Compound  Symmetry  Method  Remark  Calculated smallest direct gap [eV]
Ba2HoReO6  Fm-3m, #225  HSE06  4f levels left out  1.29
ordered Mg0.8Zn0.2S  P2/m, #10  HSE06  -  3.59